First-principles data

Task: estimate the r2SCAN result for ErGa2 in P6/mmm.
Answer: interband ε2 (0.5 eV) 10, interband ε2 (0.75 eV) 8.6, interband ε2 (1 eV) 6.9, interband ε2 (1.25 eV) 8.9, interband ε2 (1.5 eV) 14 and interband ε2 (2 eV) 17

Q: What does r2SCAN with HSE06 band edges give for an oxygen interstitial in SrCu2O4 in I41/a (assuming phase equilibrium with the bulk decomposition products) (remark: further charges may be stable)?
A: The formation energy with Fermi level at valence band top (charge 0) is 2.44 eV.

Q: What does HSE06 give for Ta2Sn in P63/mmc?
A: The density of states within about 0.2 eV of the Fermi level is 0.617 states/eV per atom.

Task: estimate the r2SCAN result for Hf2TaFe in P4/mmm.
Answer: permittivity at 633 nm (ε1) -3.6 and permittivity at 633 nm (ε2) 21

Task: estimate the r2SCAN result for La3AlO in Pm-3m (+2.25% [110]/[001] shear strain).
Answer: mean distance to the nearest neighbour 2.723 Å, shortest distance from O to its first shell of neighbours 2.519 Å and longest distance from O to its first shell of neighbours 2.520 Å

Task: estimate the TASK result for Li4Bi2Al2Se3S5 in P1.
Answer: mean electron mass 0.54 m_e

Task: estimate the r2SCAN result for LuCoH3 in Cmcm.
Answer: Neel temperature 334 K, mean field temperature 710 K, Curie Weiss temperature -736 K, magnon bandwidth 453 meV and fastest magnon speed 220 km/s

Task: estimate the r2SCAN+rVV10 result for AgCuCdGeSe4 in I-4.
Answer: bulk modulus 62 GPa